compound, space group, case, theory, remark, result
Rh4Sr3Si4, "Immm, no. 71", -, r2SCAN, -, "absorption cross section per particle volume (C_abs/V) for a small sphere immersed in water, 400 to 700 nm 22 μm²/μm³; absorption cross section per particle volume (C_abs/V) for a small sphere immersed in water, 700 to 1350 nm 4.8 μm²/μm³"
Sn2Si5C, "Cm, no. 8", "(010) surface plane, film thickness 9.6 Å", r2SCAN, -, γ_surf 1.2 J/m2
Tl2PbCrCl6, P-1, -, r²SCAN+U+rVV10, -, formation energy from the elements -1.3 eV atom⁻¹
LaNa2O6I, "R-3, no. 148", -1% equibiaxial strain in (11-20), r2SCAN, -, volume per atom 14 Å³/atom
Cr2MoB4, "Immm, no. 71", -, r2SCAN, -, volume per atom 9 Å³/atom
PdSrF4, "I4/mcm, no. 140", absolute temperature 600 K, r2SCAN, -, frequency at 50% cumulative lattice thermal conductivity 48 cm^-1; frequency at 90% cumulative lattice thermal conductivity 125 cm^-1
monoclinic ZrO2, "P21/c, no. 14", Ta–vacancy defect pair (TaZr–VZr), r2SCAN, the host may rearrange around Ta_Zr–v_Zr(0); the host may rearrange around v_Zr(-1); v_Zr can rearrange into a lower defect, E_b (positive if bound) for Ta_Zr^+ + V_Zr^- → (Ta_Zr-V_Zr)^0 0.41 eV
ordered CdTe0.5S0.5, "R3m, no. 160", -, r²SCAN+rVV10, -, density ρ 5.39 g/cm^3; energy above the lowest-energy combination of other phases 53 meV per atom; cohesive energy per atom 2.64 eV atom⁻¹
Zn2RuSc, "I4/mmm, no. 139", Ru-99 Moessbauer spectrometry, r2SCAN, -, Ru IS vs. Ru metal -0.34 mm/s; eQV_zz(Ru) -0.80 mm/s; ruthenium electric field gradient (V_zz) -10.3 ×10²¹ V/m²; EFG asymmetry (Ru) 0.00
Na2SO3, "P-3, no. 147", -, r2SCAN, -, average self-force constant of Na 50 N/m; average self-force constant of S 752 N/m; average self-force constant of O 277 N/m
GaHg2AgS4, "I-42m, no. 121", -, HSE06, -, calculated smallest valence-to-conduction band gap at the same k-point 1.183 eV
Pd6MnSc, "P4/mmm, no. 123", "Cu at the Mn position (CuMn), substituted fraction x = 1/4", SevenNet-l3i5 (machine-learned potential), -, ΔE_sub 0.7 eV
InSc2YC, "P4/mmm, no. 123", -, HSE06, -, electronic DOS in a window of about ±0.2 eV centered on the Fermi energy 0.088 states/eV per atom; G_Hill 83.57 GPa; Young's modulus E in the Hill approximation 194.9 GPa; elastic tensor component C11 207.9 GPa; elastic tensor component C12 54.79 GPa; elastic tensor component C13 32.74 GPa
Al2LiSbTe2, "Cmc21, no. 36", -, "derived from HSE06, and from the study of doping limits (r²SCAN+rVV10, against HSE06's band edges)", -, Fermi energy range ΔE_F between the two doping limits 1.39 eV
InPt2SrSi, "P4/nmm, no. 129", -, r2SCAN, -, NN Pt–Si separation 2.36 Å; NN Pt–In separation 2.81 Å; NN Sr–Pt separation 3.28 Å
TiHf2Sb, "P4/mmm, no. 123", -, HSE06, doubtful: it includes the strain energy of another functional's geometry, formation energy from the elements -0.4 eV atom⁻¹